Calculated properties

| Compound | Symmetry | Theory | Result |
|---|---|---|---|
| ScSeCl | Pmmn | r2SCAN+rVV10+SOC | volume of the unit cell (Z = 2) 148.1 Å³ |
| InCo2AgTe6 | R-3m | r2SCAN+rVV10 | volume of the unit cell (hexagonal axes) 734.1 Å³; number of atoms in the cell 30 |
| ZrTaNb2N4 | P-6m2 | PET-MAD-S 1.6 (machine-learned potential) | volume of the unit cell 87.82 Å³; number of atoms in the cell 8 |
| GaAlPd2 | P4/mmm | HSE12 | volume of the unit cell 57.23 Å³; number of formula units Z 1; volume per atom 14.31 Å³ |
| In3La | Pm-3m | PBEsol | volume of the unit cell 104.2 Å³; number of atoms in the cell 4 |
| AgPd2Hf | I4/mmm | r2SCAN | volume of the unit cell (Z = 2) 131.5 Å³ |
| Pt2AuAg3 | P-3m1 | r2SCAN+D3(BJ) | volume of the unit cell (12 atoms) 193.1 Å³ |
| WTiN | P3m1 | PET-MAD-S 1.6 (machine-learned potential) | volume of the unit cell (3 atoms) 36.02 Å³ |
| 33R-SiC | R3m | LDA | volume of the unit cell (hexagonal axes, Z = 33) 674.2 Å³; volume per atom 10.22 Å³ |
| BiInCs | P4/nmm | r2SCAN+rVV10 | volume of the unit cell 251.2 Å³; number of formula units Z 2 |
| CrGeO4H | Pm | r2SCAN+U | volume of the unit cell (7 atoms) 59.71 Å³ |
| Ir4Rh5Li3 | Imm2 | PBE | volume of the unit cell (Z = 2) 328.1 Å³; volume per atom 13.67 Å³ |